First-principles data

Al<sub>5</sub>IrRh<sub>4</sub> (space group #123) was studied in DFT (r2SCAN), where its Rh 4d partial density of states at the Fermi level per eV per Rh atom equals 0.31, its Ir 5d partial density of states at the Fermi level per eV per Ir atom equals 0.21 and its Al 3p partial density of states at the Fermi level per eV per Al atom equals 0.12.
Sc<sub>4</sub>C<sub>2</sub>TeSe (space group #187) was studied in DFT (r2SCAN), where its Sc 3d partial density of states at the Fermi level per eV per Sc atom equals 0.28, its C 2p partial density of states at the Fermi level per eV per C atom equals 0.028, its Te 5s partial density of states at the Fermi level per eV per Te atom equals 0.002, its Te 5p partial density of states at the Fermi level per eV per Te atom equals 0.26 and its Se 4p partial density of states at the Fermi level per eV per Se atom equals 0.023.